Simulation summary

r2SCAN+rVV10 run on orthorhombic YAgUS4 (No. 74) finished: hull distance = 37 meV atom⁻¹, cohesive energy per atom = 5.32 eV/atom, density of states at the Fermi level = 0.09 per eV per atom, Sommerfeld constant without mass enhancement = 1.47 mJ/(mol K²), D_calc = 5.30 g/cm3, formation enthalpy with spin-orbit coupling = -1.632 eV/atom
r2SCAN, harmonic run on Y2Ru (I4/mcm) finished: edge wavenumber ratio ν_high/ν_low for the first gap in the r2SCAN lattice vibration spectrum (1 in the absence of a gap) = 1, vibrational zero-point energy at the r²SCAN level = 21.5 meV atom⁻¹, lattice vibrational entropy (r2SCAN, T = 298 K) = 125.1 J/(mol K)
DFT-r2SCAN run on Ba3Si4 (P42/mnm) finished: specific heat c at T = 300 K = 0.315 J/(g K), electronic heat capacity = 0.7 J/(mol K)
DFT-r2SCAN run on tetragonal Fe4Zn (No. 87) finished: hull distance = 31 meV atom⁻¹, cohesive energy per atom = 4.00 eV/atom, density of states at the Fermi level = 0.57 per eV per atom, Sommerfeld constant without mass enhancement = 6.75 mJ/(mol K²), D_calc = 7.90 g/cm3
DFT-r2SCAN run on Cu7In3 in which bismuth replaces 4 of 12 indium atoms (remark: it fails the test of stability) finished: relative volume change upon formation from the pure elements = -10.17 %, formation enthalpy ΔHf = 0.0522 eV/atom, energy above competing phases = 0.0775 eV/atom
DFT-r2SCAN run on tetragonal MgTaPt2 (No. 123) finished: hull distance = 0.0 meV atom⁻¹, cohesive energy per atom = 6.06 eV/atom, density of states at the Fermi level = 0.34 per eV per atom, Sommerfeld constant without mass enhancement = 3.16 mJ/(mol K²), D_calc = 15.62 g/cm3, formation enthalpy with spin-orbit coupling = -0.780 eV/atom
DFT-r2SCAN run on MnCo5Ga4 (P4/mmm) finished: lattice vibrational entropy at 50 K = 13 J/(mol K), lattice vibrational entropy at 100 K = 70 J/(mol K), lattice vibrational entropy at 200 K = 191 J/(mol K), lattice vibrational entropy at 298 K = 279 J/(mol K), lattice vibrational entropy at 600 K = 445 J/(mol K), lattice vibrational entropy at 1000 K = 571 J/(mol K)
r2SCAN+rVV10 run on tetragonal ZnAlSb2 (No. 122) finished: hull distance = 108 meV atom⁻¹, cohesive energy per atom = 2.79 eV/atom, density of states at the Fermi level = 0.59 per eV per atom, Sommerfeld constant without mass enhancement = 5.52 mJ/(mol K²), D_calc = 4.93 g/cm3, formation enthalpy with spin-orbit coupling = -0.049 eV/atom
DFT-r2SCAN run on cubic CuMn5Se8 (No. 216) finished: hull distance = 17 meV atom⁻¹, cohesive energy per atom = 3.60 eV/atom, density of states at the Fermi level = 0.38 per eV per atom, Sommerfeld constant without mass enhancement = 12.6 mJ/(mol K²), D_calc = 5.38 g/cm3
DFT-r2SCAN run on monoclinic YMgAg6 (No. 12) finished: hull distance = 36 meV atom⁻¹, cohesive energy per atom = 3.04 eV/atom, density of states at the Fermi level = 0.40 per eV per atom, Sommerfeld constant without mass enhancement = 7.60 mJ/(mol K²), D_calc = 8.40 g/cm3
DFT-r2SCAN run on monoclinic LaNi2B2 (No. 15) finished: hull distance = 21 meV atom⁻¹, cohesive energy per atom = 5.60 eV/atom, density of states at the Fermi level = 0.47 per eV per atom, Sommerfeld constant without mass enhancement = 5.60 mJ/(mol K²), D_calc = 7.03 g/cm3
DFT-r2SCAN run on La2Cu3Si5 (Ibam) finished: hull distance = 72 meV atom⁻¹, cohesive energy per atom = 4.79 eV/atom, density of states at the Fermi level = 0.28 per eV per atom, Sommerfeld constant without mass enhancement = 6.6 mJ/(mol K²), D_calc = 5.85 g/cm3
r2SCAN+rVV10 run on rhombohedral In3Se2 (No. 166) finished: hull distance = 40 meV atom⁻¹, cohesive energy per atom = 3.15 eV/atom, density of states at the Fermi level = 0.24 per eV per atom, Sommerfeld constant without mass enhancement = 2.80 mJ/(mol K²), D_calc = 6.33 g/cm3
DFT-r2SCAN run on CaRhGe2 (Cmcm) finished: hull distance = 88 meV atom⁻¹, cohesive energy per atom = 4.48 eV/atom, density of states at the Fermi level = 0.40 per eV per atom, Sommerfeld constant without mass enhancement = 3.80 mJ/(mol K²), D_calc = 6.35 g/cm3
r2SCAN+rVV10 run on Na3Mn2UTe6 (C2/m) finished: hull distance = 21 meV atom⁻¹, cohesive energy per atom = 3.49 eV/atom, density of states at the Fermi level = 0.11 per eV per atom, Sommerfeld constant without mass enhancement = 3.1 mJ/(mol K²), D_calc = 5.71 g/cm3, formation enthalpy with spin-orbit coupling = -0.885 eV/atom
r2SCAN+U run on CuPtAsO6 (C2/c) finished: hull distance = 72 meV atom⁻¹, density of states at the Fermi level = 0.29 per eV per atom, Sommerfeld constant without mass enhancement = 6.12 mJ/(mol K²), D_calc = 7.61 g/cm3, formation enthalpy with spin-orbit coupling = -0.922 eV/atom
DFT-r2SCAN run on tetragonal Fe4Co3Rh (No. 123) finished: hull distance = 20 meV atom⁻¹, cohesive energy per atom = 4.99 eV/atom, density of states at the Fermi level = 0.47 per eV per atom, Sommerfeld constant without mass enhancement = 8.80 mJ/(mol K²), D_calc = 8.72 g/cm3
DFT-r2SCAN run on BaPbHf2O6 (Imm2) finished: frequency of the lowest Γ-point optical mode (negative values denote imaginary frequencies) = 23.27 1/cm, average linear thermal expansion coefficient at 300 K = 5.295 10⁻⁶/K, Grüneisen parameter at 300 K = 1.058, isobaric heat capacity Cp at T = 300 K = 208.4 J/(mol K), entropy S at T = 298.15 K = 270.9 J/(mol K)
DFT-r2SCAN run on monoclinic CoAlSi (No. 11) finished: hull distance = 67 meV atom⁻¹, cohesive energy per atom = 4.69 eV/atom, density of states at the Fermi level = 0.49 per eV per atom, Sommerfeld constant without mass enhancement = 3.48 mJ/(mol K²), D_calc = 4.71 g/cm3
DFT-r2SCAN run on monoclinic Ba2PdAu2 (No. 12) finished: hull distance = 10 meV atom⁻¹, cohesive energy per atom = 3.75 eV/atom, density of states at the Fermi level = 0.47 per eV per atom, Sommerfeld constant without mass enhancement = 5.50 mJ/(mol K²), D_calc = 8.59 g/cm3, formation enthalpy with spin-orbit coupling = -0.737 eV/atom
DFT-r2SCAN run on trigonal TiNi3Al2 (No. 164) finished: hull distance = 11 meV atom⁻¹, cohesive energy per atom = 4.94 eV/atom, density of states at the Fermi level = 0.55 per eV per atom, Sommerfeld constant without mass enhancement = 7.74 mJ/(mol K²), D_calc = 6.28 g/cm3
DFT-r2SCAN run on cubic Mo3Bi (No. 223) finished: frequency of the lowest Γ-point optical mode (negative values denote imaginary frequencies) = 67.56 1/cm, average linear thermal expansion coefficient at 300 K = 8.417 10⁻⁶/K, Grüneisen parameter at 300 K = 2.296, isobaric heat capacity Cp at T = 300 K = 98.68 J/(mol K), entropy S at T = 298.15 K = 141.24 J/(mol K)
PBEsol+DMFT run on monoclinic NiPtTe10 (No. 12) finished: electronic specific heat coefficient = 14.20 mJ/(mol K²)
PBEsol+DMFT run on trigonal HfRh2As2 (No. 164) finished: electronic specific heat coefficient = 5.280 mJ/(mol K²)
DFT-r2SCAN run on TmPd2Si2 (I4/mmm) finished: lattice vibrational entropy at 50 K = 18.0 J/(mol K), lattice vibrational entropy at 100 K = 56.5 J/(mol K), lattice vibrational entropy at 200 K = 118.0 J/(mol K), lattice vibrational entropy at 298 K = 162.0 J/(mol K), lattice vibrational entropy at 600 K = 245.0 J/(mol K), lattice vibrational entropy at 1000 K = 307.5 J/(mol K)
r2SCAN+rVV10 run on orthorhombic Y2Se3 (No. 70) finished: lattice vibrational entropy at 50 K = 21.0 J/(mol K), lattice vibrational entropy at 100 K = 67.5 J/(mol K), lattice vibrational entropy at 200 K = 139.0 J/(mol K), lattice vibrational entropy at 298 K = 185.5 J/(mol K), lattice vibrational entropy at 600 K = 270.5 J/(mol K), lattice vibrational entropy at 1000 K = 334.0 J/(mol K)
DFT-r2SCAN run on orthorhombic TiIr2Al3 (No. 26) finished: hull distance = 93 meV atom⁻¹, cohesive energy per atom = 5.81 eV/atom, density of states at the Fermi level = 0.20 per eV per atom, Sommerfeld constant without mass enhancement = 2.82 mJ/(mol K²), D_calc = 9.43 g/cm3, formation enthalpy with spin-orbit coupling = -0.846 eV/atom
r2SCAN+rVV10, quasi-harmonic to first order, at constant pressure, with the electrons' part, if any run on zinc-blende AlSb finished: constant-pressure heat capacity Cp at 300 K computed with the r2SCAN functional = 45.4 J/(mol K) [experiment: heat capacity 48.4 J/(mol K) (zincblende)]
PBEsol+DMFT run on triclinic Ir4Pt4Cu5Ni (No. 1) finished: electronic specific heat coefficient = 40.01 mJ/(mol K²)
DFT-r2SCAN run on rhombohedral Hf2InP (No. 166) finished: hull distance = 74 meV atom⁻¹, cohesive energy per atom = 5.44 eV/atom, density of states at the Fermi level = 0.31 per eV per atom, Sommerfeld constant without mass enhancement = 2.92 mJ/(mol K²), D_calc = 10.14 g/cm3, formation enthalpy with spin-orbit coupling = -0.815 eV/atom
PBEsol+DMFT run on tetragonal RuIr2Co(110) surface (No. 123), film 5.7 angstroms in thickness finished: electronic specific heat coefficient = 21.100 mJ/(mol K²)
DFT-r2SCAN run on rhombohedral Mg2AuZn3 (No. 166) finished: hull distance = 0.0 meV atom⁻¹, cohesive energy per atom = 2.18 eV/atom, density of states at the Fermi level = 0.22 per eV per atom, Sommerfeld constant without mass enhancement = 3.12 mJ/(mol K²), D_calc = 7.39 g/cm3, formation enthalpy with spin-orbit coupling = -0.309 eV/atom